Computed values

Compound & Symmetry & Method & Result \\
\hline
HfRuPtSi2 & I-4m2 & r2SCAN & a-axis length 3.948 Å; cell parameter along the c axis 9.871 Å \\
Ca4Bi2O9 & P-3c1 & GW (G0W0@r2SCAN) & computed band gap 3.59 eV \\